Calculated properties

compound & symmetry & theory & result \\
\hline
Yb$_{2}$CN$_{2}$Cl$_{2}$ & C2/m & DFT-PBEsol & volume of the unit cell 235.2 Å³; number of formula units Z 2; volume per atom 16.80 Å³ \\
orthorhombic VInO$_{4}$ & - & r2SCAN+D4 & volume of the unit cell 321.8 Å³; number of formula units Z 4 \\
CdHf$_{2}$ & I4/mmm & PET-OMat-S (machine-learned potential) & volume of the conventional unit cell (6 atoms) 132.4 Å³ \\
PtSnZrTe$_{6}$ & Cm & rVV10 & cell volume 550.2 Å³; number of formula units Z 2 \\
GaV$_{3}$C$_{2}$ & P6$_{3}$/mmc & DFT-r2SCAN & cell volume 129.8 Å³; number of formula units Z 2 \\
AgTa & Pm$\bar{3}$m & EAM (force field) & cell volume V (2 atoms) 36.03 Å³ \\
NaSr2CsCl6 & R3 & PET-MAD-S 1.6+D3(BJ) (machine-learned potential) & unit cell volume (hexagonal axes, 30 atoms) 972.3 Å³ \\
AsSbSeTe$_{2}$ & R3m & PBE+D3(BJ) & unit cell volume (hexagonal axes) 412.4 Å³; number of formula units Z 3; volume per atom 27.49 Å³ \\
Al$_{2}$TaHf & Cmmm & BEEF-vdW & unit cell volume (8 atoms) 141.9 Å³ \\
hexagonal close-packed Tc & - & DFT-PBE & unit cell volume (2 atoms) 28.81 Å³ \\
matlockite-type BiOCl & - & MACE-MPA-0+D3(BJ) (machine-learned potential) & volume of the unit cell 111.5 Å³; number of formula units Z 2; volume per atom 18.58 Å³ \\
Al$_{3}$CuP$_{2}$Se$_{2}$ & P$\bar{4}$m2 & DFT-PBEsol & volume of the conventional unit cell 167.1 Å³; number of formula units Z 1 \\
Y$_{2}$La$_{2}$O$_{4}$I$_{3}$Br & I4mm & MACE-MPA-0+D3(BJ) (machine-learned potential) & cell volume V 568.5 Å³; number of atoms in the cell 24 \\
NbTi$_{4}$Ge$_{3}$ & I4/mcm & DFT-r2SCAN & conventional cell volume (Z = 4) 516.0 Å³ \\
paratellurite (TeO$_{2}$) & - & PET-OMat-S (machine-learned potential) & unit cell volume 189.1 Å³; number of formula units Z 4 \\
Li$_{2}$NaKTe$_{2}$ & P4mm & PET-MAD-S 1.6 (machine-learned potential) & cell volume V 165.5 Å³; number of formula units Z 1 \\